When Ag6Si (P4/mmm, no. 123) is calculated with PBEsol (remark: without LO-TO splitting), the maximum zone-center phonon frequency (no LO-TO splitting) is 284 1/cm.

We ran r²SCAN+rVV10 on 1T-niobium diselenide and found that its density of states at the Fermi level is 0.60 per eV per atom.